formula & symmetry & system & method & remark & result \\
\hline
Ti$_3$Cu$_2$In$_3$ & P-62m & - & DFT (PBEsol) & - & atomic volume 16.9 Å^3/atom \\
Na$_3$ReO$_5$ & P3$_1$21 & - & DFT (r2SCAN) & signs depend on the cell's orientation & nonlinear optical coefficient d$_{11}$ 0.48 pm/V \\
Zn$_6$Se$_5$O & Pm & at the lattice parameters of Zn$_6$S$_5$O & DFT (r2SCAN) & - & computed lowest direct bandgap 0.634 eV \\
Zr$_4$AgIn & Cmmm & - & DFT (r2SCAN) & - & nearest-neighbour bond length d(Ag–In) 3.09 angstrom; first-neighbor distance r(Zr–Zr) 3.09 angstrom \\
CoGeN$_2$ & P6$_3$/mmc & - & DFT-LDA & without LO-TO splitting & highest Γ-point phonon frequency 717 1/cm \\
Zr$_{0.5}$Hf$_{1.5}$Si & I4/mcm & statistically disordered mixed crystal & DFT (r2SCAN) & - & formation energy -0.80 eV/atom \\
LaIrAl$_6$ & P4/mmm & Zn-for-Al substitution (ZnAl) (9-fold site), sublattice concentration 1/24 & r²SCAN+SOC & - & density of states within about 0.4 eV of the Fermi energy 0.322 states/eV per atom \\
R-3m RbNdS2(0001) on C2/m In2Ge2O7(010) & - & - & r²SCAN+rVV10 with HSE06 band edges & 4f levels left out & hole barrier from RbNdS$_2$ into In$_2$Ge$_2$O$_7$ 2.52 eV; electron barrier from In$_2$Ge$_2$O$_7$ into RbNdS$_2$ 1.72 eV \\
TiSnS$_4$ & C2/m & - & r²SCAN+rVV10 & - & average QTAIM charge of Ti 1.90 e; average QTAIM charge of Sn 1.71 e; average QTAIM charge of S -0.90 e \\
Ga$_2$Te$_5$ & Cmc2$_1$ & - & PET-OMat-S+D3(BJ) (machine-learned potential) & - & softest optical mode frequency at q = 0 (negative if unstable) 20.38 1/cm \\
Zr$_3$N$_2$S & P6$_3$/mmc & - & DFT (r2SCAN) & - & Zr 4d partial density of states at the Fermi level per eV per Zr atom 0.44; N 2p partial density of states at the Fermi level per eV per N atom 0.058; S 3p partial density of states at the Fermi level per eV per S atom 0.051 \\
amorphous Si47Al29Li17Ba7 oxide & - & - & r²SCAN+rVV10 & a learned potential made the glass & specific mass 2.84 g/cm3 \\